We ran HSE06 hybrid DFT on bismuth dioxide in No. 15 and found that its lattice contribution to the thermal conductivity at 300 K, maximum over all directions (Boltzmann transport, HSE06) is 5.42 W m⁻¹ K⁻¹.

We ran HSE06 hybrid DFT on chromium(II) fluoride in No. 136 (temperature: 300) (remark: without scattering by spins) and found that its lattice contribution to the thermal conductivity at 300 K, maximum over all directions (Boltzmann transport, HSE06) is 21.50 W m⁻¹ K⁻¹, its directionally averaged lattice thermal conductivity κ_L of the isotopically pure crystal at 300 K from the HSE06 phonon BTE is 8.89 W m⁻¹ K⁻¹, its a-axis lattice thermal conductivity at 300 K (BTE, HSE06) is 2.55 W m⁻¹ K⁻¹, its HSE06 phonon thermal conductivity in the b direction at 300 K from Boltzmann transport theory is 2.55 W m⁻¹ K⁻¹ and its c-axis lattice thermal conductivity at 300 K from the Boltzmann transport equation with HSE06 is 21.50 W m⁻¹ K⁻¹.

We ran HSE06 hybrid DFT on MgHg2Te3 in No. 44 (temperature: 300) and found that its lattice contribution to the thermal conductivity at 300 K, maximum over all directions (Boltzmann transport, HSE06) is 1.38 W m⁻¹ K⁻¹, its directionally averaged lattice thermal conductivity κ_L of the isotopically pure crystal at 300 K from the HSE06 phonon BTE is 1.22 W m⁻¹ K⁻¹, its 4-phonon scattering normalised by total scattering for heat-transporting modes at 300 K (phonon Boltzmann equation, HSE06 hybrid DFT) is 27.0 %, its mean free path above which phonons carry half of the heat at 300 K (Boltzmann transport, HSE06) is 90.9 nm, its a-axis lattice thermal conductivity at 300 K (BTE, HSE06) is 1.38 W m⁻¹ K⁻¹ and its HSE06 phonon thermal conductivity in the b direction at 300 K from Boltzmann transport theory is 1.03 W m⁻¹ K⁻¹.

When Ca4HfO6 in R-3c is calculated with HSE06 hybrid DFT, the lattice contribution to the thermal conductivity at 300 K, maximum over all directions (Boltzmann transport, HSE06) is 3.17 W m⁻¹ K⁻¹.

When cubic aluminum phosphide is calculated with HSE06 hybrid DFT, the lattice contribution to the thermal conductivity at 300 K, maximum over all directions (Boltzmann transport, HSE06) is 106.06 W m⁻¹ K⁻¹.

We ran HSE06 hybrid DFT on Sm2MgPtO6 in No. 14 and found that its lattice contribution to the thermal conductivity at 300 K, maximum over all directions (Boltzmann transport, HSE06) is 5.78 W m⁻¹ K⁻¹.

When ZnAlAsS in No. 160 (temperature: 300) is calculated with HSE06 hybrid DFT, the lattice contribution to the thermal conductivity at 300 K, maximum over all directions (Boltzmann transport, HSE06) is 17.91 W m⁻¹ K⁻¹, the directionally averaged lattice thermal conductivity κ_L of the isotopically pure crystal at 300 K from the HSE06 phonon BTE is 18.44 W m⁻¹ K⁻¹, the 4-phonon scattering normalised by total scattering for heat-transporting modes at 300 K (phonon Boltzmann equation, HSE06 hybrid DFT) is 11.0 %, the mean free path above which phonons carry half of the heat at 300 K (Boltzmann transport, HSE06) is 188.3 nm, the a-axis lattice thermal conductivity at 300 K (BTE, HSE06) is 17.91 W m⁻¹ K⁻¹ and the HSE06 phonon thermal conductivity in the b direction at 300 K from Boltzmann transport theory is 17.91 W m⁻¹ K⁻¹.